First-principles data

WRh2Al (P4/mmm) by GGA-PBEsol -> cell volume 55.05 Å³, number of atoms in the cell 4